DFT results

Crystal  Space group  Theory  Remark  Formation enthalpy [eV per atom]
monoclinic Ni2MnSe6  C2/m  r2SCAN+rVV10  -  -0.4
HfZr3C4  Pm-3m  r2SCAN+rVV10  doubtful: it includes the strain energy of another functional's geometry  -1.1
tetragonal GaAl4N2As3  I-4m2  DFT-r2SCAN  -  -0.6
monoclinic Ba2Bi2CuMgF14  C2/c  r2SCAN+U  -  -3.1
cubic NbNi7  Fm-3m  DFT-PBEsol  -  -0.1
hexagonal RbSe  P-62m  revTPSS  doubtful: it includes the strain energy of another functional's geometry  -1.0
tetragonal Cu2WSe4  I-42m  DFT-r2SCAN  -  -0.4
CaCuMg14O16  Pmmm  r2SCAN+U  -  -2.9